DFT results

DFT-r2SCAN gives Cu$_6$OF$_{11}$ (P1, triclinic) a site moments (O) of 0.39 μB.
r²SCAN+rVV10 gives Ba$_2$SnO$_4$(001)/KMgF$_3$(100) a work of separation of 1.90 J/m², a shortest distance across of 2.02 Å and an interface dipole of -1.25 eV.
DFT-r2SCAN predicts that MoIn (P2$_1$/m, monoclinic) has a mean distance from the Mo site to its 12 nearest neighbours of 2.986 Å.
DFT-PBEsol gives Ir4HgGa3 (P4/mmm) a density of states within about 0.2 eV of the Fermi level of 0.406 states/eV per atom.
DFT-r2SCAN gives NaSi$_2$O$_4$(OH)·H$_2$O (Fdd2, orthorhombic) a static dielectric constant of 5.
DFT-r2SCAN gives CuSeS (P2$_1$3, cubic) a mean Bader basin volume (Cu) of 11.6 Å³, a mean Bader basin volume (Se) of 21.5 Å³ and a mean Bader basin volume (S) of 19.8 Å³.
DFT-r2SCAN gives Y$_2$Ni$_3$Ru (R$\bar{3}$m, rhombohedral) an electrons per atom (filled shells, Y 4d) of 2.3, a band centre from the Fermi level (filled shells, Y 4d) of -2.48 eV, an electrons per atom (filled shells, Ni 3d) of 8.8, a band centre from the Fermi level (filled shells, Ni 3d) of -1.92 eV, an electrons per atom (filled shells, Ru 4d) of 7.5 and a band centre from the Fermi level (filled shells, Ru 4d) of -2.21 eV.
r²SCAN+SOC gives LaPtAuAl$_2$ (P4/nmm, tetragonal) (remark: doubtful: it includes the strain energy of another functional's geometry) a formation energy of -1.0 eV/atom.
DFT-r2SCAN predicts that CaNi$_3$ZnAl (P2/m, monoclinic) has an elastic constant (C44) of 55.4 GPa, an elastic constant (C55) of 52.3 GPa, an elastic constant (C66) of 68.0 GPa, an elastic constant (C15) of 6.0 GPa, an elastic constant (C25) of -11.4 GPa and an elastic constant (C35) of -1.3 GPa.
DFT-r2SCAN gives MgAl$_2$SiP$_4$ (I$\bar{4}$, tetragonal) a formation energy of -0.6 eV/atom.
DFT-PBEsol predicts that alpha-PbO2-type stannic oxide (+3.6% [010]/[100] shear strain) has a lowest optical phonon at the zone centre (negative if imaginary) of 134.4 cm⁻¹.
DFT-HSE06 gives a K vacancy defect (Vac$_{\mathrm{K}}$) in K$_2$Sn(NH$_2$)$_6$ (R$\bar{3}$, rhombohedral) (remark: further charges may be stable) a transition level above valence band (0/-1) of 0.95 eV and a transition level below conduction band (0/-1) of 2.89 eV.
DFT-r2SCAN predicts that BaSr$_2$Np$_3$N$_8$ (R3m, rhombohedral) has an energy above hull of 22 meV/atom, a cohesive energy of 5.31 eV/atom, a density of 7.51 g/cm³ and a formation energy with spin-orbit coupling of -1.289 eV/atom.
r²SCAN with spin–orbit coupling predicts that holes in SrSb2O4 (C2/m) has a Seebeck coefficient at 300 K (doping 1e+18 per cm³) of 598 μV/K, a Seebeck coefficient at 300 K (doping 1e+19 per cm³) of 400 μV/K, a Seebeck coefficient at 300 K (doping 1e+20 per cm³) of 207 μV/K and a Seebeck coefficient at 300 K (doping 1e+21 per cm³) of 72 μV/K.
r²SCAN+rVV10 with HSE06 band edges gives interstitial Sb in Ga7AlSb8 (F-43m) (in the growth that favours it most) a formation energy with Fermi level at valence band top (charge +1) of 3.28 eV, a formation energy with Fermi level at valence band top (charge 0) of 3.44 eV and a formation energy with Fermi level at valence band top (charge -1) of 4.13 eV.
DFT-r2SCAN gives TiWMn$_2$ (P4/mmm, tetragonal) an electrons per atom (filled shells, Ti 3d) of 2.9, a band centre from the Fermi level (filled shells, Ti 3d) of -2.19 eV, an electrons per atom (filled shells, W 5d) of 5.0, a band centre from the Fermi level (filled shells, W 5d) of -3.18 eV, an electrons per atom (filled shells, Mn 3d) of 6.0 and a band centre from the Fermi level (filled shells, Mn 3d) of -1.93 eV.